DFT results

| Crystal | Space group | Theory | Computed minimum vertical band gap [eV] |
|---|---|---|---|
| Ga7NP6 | I-4m2 | evGW0@r²SCAN | 1.744 |